First-principles data

formula	symmetry	method	remark	result
orthorhombic CeNi4Pb	Cmmm	GGA-PBE	-	cell volume V 195.5 Å³; number of atoms in the cell 12; volume per atom 16.29 Å³
cubic ScPdCuZn	F-43m	WC	-	conventional cell volume 239.2 Å³; number of atoms in the cell 16
LaY2Sn7	Cmmm	r²SCAN	-	volume of the unit cell 538.0 Å³; number of formula units Z 2
tetragonal CaMn2P2	I4/mmm	r²SCAN	-	conventional cell volume 182.8 Å³; number of atoms in the cell 10
trigonal tungsten sulfide selenide	P-3m1	HSE06+D3	-	volume of the conventional unit cell 106.9 Å³; number of atoms in the cell 6; volume per atom 17.82 Å³
tetragonal La2Fe2O3S2	I4/mmm	r²SCAN	-	cell volume V (Z = 2) 292.2 Å³
trigonal SnGeSi2O8	P3	r²SCAN	-	unit cell volume 213.7 Å³; number of atoms in the cell 12; volume per atom 17.81 Å³
Nb3Rh	Pm-3n	PET-OMat-S (machine-learned potential)	-	unit-cell volume (Z = 2) 138.5 Å³
CsAgSn15Te15	P1	r2SCAN+rVV10	-	volume of the unit cell 1036 Å³; number of atoms in the cell 32; volume per atom 32.39 Å³
monoclinic LiZn2InSeS3	P2/m	r2SCAN+rVV10	-	cell volume V 349.3 Å³; number of atoms in the cell 16
monoclinic CdHg4ZnTe6	Cm	GGA-PBEsol	-	unit cell volume (24 atoms) 797.6 Å³
rhombohedral LaNbN3	R-3c	r²SCAN	-	unit-cell volume (hexagonal axes) 405.0 Å³; number of atoms in the cell 30
cubic HfIr3	Pm-3m	GGA-PBEsol	-	cell volume (Z = 1) 60.28 Å³
orthorhombic MgCoCuZn	Pmmm	r²SCAN	doubtful: a missing or small moment may come from starting with too little spin, or none	cell volume V (Z = 1) 51.09 Å³; volume per atom 12.77 Å³
rhombohedral Li8AmO6	R-3	r²SCAN	-	unit-cell volume (hexagonal axes, Z = 3) 429.3 Å³
zinc-blende cadmium(II) telluride	-	rMS-RPBEl	-	unit cell volume (8 atoms) 286.4 Å³
rhombohedral TiInNi2O6	R3	r²SCAN	-	unit cell volume (hexagonal axes, 30 atoms) 310.6 Å³; volume per atom 10.35 Å³
hexagonal Ti3Cu4Ga2	P-62m	HSE	-	conventional cell volume 128.7 Å³; number of formula units Z 1; volume per atom 14.29 Å³
hexagonal Sc2Co3Al	P6_3/mmc	GGA-PBEsol	-	volume of the unit cell 163.9 Å³; number of formula units Z 2
cubic CTe	P2_13	r2SCAN+rVV10	-	volume of the conventional unit cell (Z = 4) 152.4 Å³
zinc-blende BP	F-43m	optB88-vdW	-	unit cell volume (8 atoms) 96.28 Å³
orthorhombic ZrTiSi2	Pmn2_1	GGA-PBEsol	-	volume of the conventional unit cell 127.3 Å³; number of formula units Z 2; volume per atom 15.91 Å³
monoclinic CaZn2Ge2	C2/m	r²SCAN	-	unit-cell volume 191.1 Å³; number of formula units Z 2; volume per atom 19.11 Å³
rock-salt stannous selenide	Fm-3m	vdW-DF-cx	-	cell volume 213.8 Å³; number of formula units Z 4